Within r2SCAN meta-GGA, delta-AuSn (P63/mmc) (wavelength: 1550, thickness: 10) is found to have a b* of 4, a CIELAB chroma C*_ab of 5, a solar absorptance of a flat surface of 23 %, a T_vis (daylight, 10 nm thick film) of 16 %, a width of the photon-energy interval showing hyperbolic behaviour of 0.00 eV and a difference in reflectivity between polarization directions at a wavelength of 1550 nm of 0 points. Within GGA-PBEsol, In₃MgSc₅ (P6₃/mcm) (wavelength: 633, thickness: 10) is found to have a b* of -1, a CIELAB chroma C*_ab of 1, a solar absorptance of a flat surface of 46 %, a T_vis (daylight, 10 nm thick film) of 30 %, a width of the photon-energy interval showing hyperbolic behaviour of 0.00 eV and a difference in reflectivity between polarization directions at a wavelength of 633 nm of 1 points.